First-principles data

Ba2ZrTiO6 (P4/mmm) by MACE-MPA-0 (machine-learned potential) → unit-cell volume 143.1 Å³, number of formula units Z 1
cubic K4GeSe4 (P-43n) by r2SCAN+rVV10 → unit cell volume 2295 Å³, number of atoms in the cell 72
delta-Pd2Al3 by vdW-DF-cx → conventional cell volume 79.45 Å³, number of atoms in the cell 5
triclinic SnAu2H8 (P-1) by r2SCAN+D3(BJ) → conventional cell volume (11 atoms) 122.5 Å³
triclinic ordered Ag2Sn0.75Ge0.25 (P1) by DFT-PBEsol → cell volume V (12 atoms) 223.1 Å³, volume per atom 18.59 Å³
tetragonal MgLa2Zn3Al4 (P-4m2) by r2SCAN+SOC → cell volume 208.0 Å³, number of formula units Z 1, volume per atom 20.80 Å³
NiRu2Cu2Al5 (Cm) by PET-OMat-S (machine-learned potential) → unit cell volume 286.4 Å³, number of atoms in the cell 20
cubic CoCu3 (Pm-3m) by MACE-MPA-0 (machine-learned potential) → unit cell volume 46.86 Å³, number of atoms in the cell 4
NbCoGa8 (Pm-3m) by DFT-r2SCAN → volume of the unit cell 186.6 Å³, number of atoms in the cell 10
triclinic Cs3LuH6 (P-1) by DFT-HSE06 → conventional cell volume (Z = 2) 487.4 Å³
TiSiO4 (Cmmm) by rigid-ion Morse (force field) → volume of the conventional unit cell (12 atoms) 112.4 Å³, volume per atom 9.369 Å³
tetragonal Si3GeSn2 (I-4m2) by DFT-PBEsol → cell volume (Z = 2) 299.7 Å³
SrCa4O5 (R-3m) by r2SCAN+rVV10 → cell volume V (hexagonal axes) 428.7 Å³, number of atoms in the cell 30, volume per atom 14.29 Å³
orthorhombic dicalcium cuprate (Immm) by WC → volume of the unit cell 148.0 Å³, number of atoms in the cell 12
monoclinic Ta2NbSe6H3 (Cm) by DFT (LDA) → conventional cell volume (24 atoms) 386.3 Å³
orthorhombic Ag2Al6As3PTe4 (Fmm2) by DFT-HSE06 → unit cell volume (Z = 4) 1681 Å³, volume per atom 26.27 Å³